DFT results

[r²SCAN+rVV10] glassy Te77In12Ge11 (remark: a learned potential made the glass): static dielectric constant = 42.5
[r2SCAN] amorphous Al60P28B12 oxide (remark: a learned potential made the glass): static dielectric constant = 5.699